DFT-r2SCAN run on MgVN2 in P2/c finished: volume of the unit cell = 75.12 Å³, number of formula units Z = 2, volume per atom = 9.390 Å³
r2SCAN+rVV10 run on PaCl4 in I41/amd finished: volume of the unit cell = 525.8 Å³, number of atoms in the cell = 20
SevenNet-0 (machine-learned potential) run on BaPdSn in P2_13 finished: unit cell volume (Z = 4) = 376.8 Å³, volume per atom = 31.40 Å³
DFT-PBEsol run on BaPdP in P-6m2 finished: conventional cell volume (Z = 1) = 70.53 Å³
DFT-r2SCAN run on BaPd2Sb2 in I4/mmm finished: cell volume (10 atoms) = 249.9 Å³
r2SCAN+U run on K2TlPuF6 in P2_1/c finished: unit-cell volume (20 atoms) = 406.4 Å³
DFT-PBEsol run on CaAg2GeO4 in I222 finished: cell volume = 221.3 Å³, number of atoms in the cell = 16
DFT-r2SCAN run on RbMgBe2F7 in R-3m finished: unit cell volume (hexagonal axes, 66 atoms) = 970.9 Å³, volume per atom = 14.71 Å³
DFT-PBE run on SnSiO4 in C2 finished: volume of the conventional unit cell = 451.5 Å³, number of formula units Z = 4
DFT (LDA) run on L12 YPt3 in Pm-3m finished: cell volume (Z = 1) = 65.52 Å³, volume per atom = 16.38 Å³
GFN1-xTB (tight binding) run on GeC (germanium carbide) in P-4m2 finished: cell volume (Z = 4) = 105.7 Å³
DFT-PBEsol run on HgZnTe2 in P-4m2 finished: volume of the conventional unit cell = 124.2 Å³, number of formula units Z = 1
N12 run on ZrTiNbSb in I4/mmm finished: unit cell volume = 303.2 Å³, number of atoms in the cell = 16
DFT-r2SCAN run on MnFe in Pm-3m finished: conventional cell volume = 25.32 Å³, number of formula units Z = 1
PET-MAD-S 1.6 (machine-learned potential) run on Sn3Si4C3 in Cm finished: volume of the unit cell = 329.8 Å³, number of atoms in the cell = 20
DFT-r2SCAN run on CdCrF6 in R-3 finished: volume of the unit cell (hexagonal axes, 24 atoms) = 319.5 Å³
r2SCAN+SOC run on TiWGe2Si2 in F222 finished: cell volume V = 350.6 Å³, number of formula units Z = 4, volume per atom = 14.61 Å³
PET-OMat-S+D3(BJ) (machine-learned potential) run on In3Ga3Sb2P4 in Cm finished: unit cell volume (24 atoms) = 609.9 Å³
DFT-r2SCAN run on Bi2ScO6 in P321 finished: unit cell volume = 362.6 Å³, number of atoms in the cell = 27, volume per atom = 13.43 Å³
DFT-r2SCAN run on ordered In0.8Al0.2As in I-4 finished: unit cell volume (20 atoms) = 544.3 Å³, volume per atom = 27.21 Å³
MACE-MPA-0 (machine-learned potential) run on CoPtNi2Si5 in P3m1 finished: volume of the conventional unit cell = 123.4 Å³, number of atoms in the cell = 9, volume per atom = 13.72 Å³
rVV10 run on MnSbTe in P3m1 finished: unit cell volume (3 atoms) = 76.44 Å³, volume per atom = 25.48 Å³
MS2 run on Ag3PSe4 in P-43m finished: conventional cell volume = 199.5 Å³, number of atoms in the cell = 8, volume per atom = 24.94 Å³
PET-OMat-S (machine-learned potential) run on SnSi3CGe3 in Pm finished: unit cell volume (8 atoms) = 161.7 Å³